{"formula": "In2SeS", "sg": "R3m", "xc": "PET-OMAD-S+D3(BJ) (machine-learned potential)", "cell volume V (hexagonal axes, 12 atoms) [Å³]": 310.0}
{"formula": "CuAlSi2P4", "sg": "I-4", "xc": "hybrid DFT (HSE06)", "cell volume V [Å³]": 296.3, "number of formula units Z": 2}
{"formula": "rhombohedral perovskite lanthanum aluminate", "xc": "DFT (LDA)", "conventional cell volume (hexagonal axes) [Å³]": 316.1, "number of atoms in the cell": 30}
{"formula": "AlSiP", "sg": "Cm", "xc": "MACE-MPA-0 (machine-learned potential)", "conventional cell volume [Å³]": 249.4, "number of formula units Z": 4}
{"formula": "Ti3B2", "sg": "P4/mbm", "xc": "PET-OMat-S (machine-learned potential)", "unit-cell volume (Z = 2) [Å³]": 118.0, "volume per atom [Å³]": 11.80}
{"formula": "Li2HfCl6 (lithium hafnium chloride)", "sg": "R-3", "xc": "HSE06+D3", "cell volume (hexagonal axes) [Å³]": 621.7, "number of atoms in the cell": 27}
{"formula": "Gd3Sc5O12", "sg": "Ia-3d", "xc": "DFT (r2SCAN)", "volume of the conventional unit cell [Å³]": 2130, "number of formula units Z": 8}
{"formula": "CrSe", "sg": "P63/mmc", "xc": "DFT (r2SCAN)", "unit cell volume [Å³]": 77.12, "number of formula units Z": 2}
{"formula": "Cr2SnSe5", "sg": "Fddd", "xc": "r²SCAN+rVV10", "unit cell volume (128 atoms) [Å³]": 2916, "volume per atom [Å³]": 22.78}
{"formula": "LaMgGa3O7", "sg": "Cmm2", "xc": "DFT (r2SCAN)", "unit-cell volume [Å³]": 645.6, "number of formula units Z": 4}
{"formula": "K2CrO2", "sg": "P-3m1", "xc": "r²SCAN+rVV10", "cell volume V [Å³]": 93.26, "number of atoms in the cell": 5, "volume per atom [Å³]": 18.65}
{"formula": "orthorhombic SrPbO3", "sg": "Pnma", "xc": "vdW-DF3-opt2", "volume of the unit cell (Z = 4) [Å³]": 299.8, "volume per atom [Å³]": 14.99}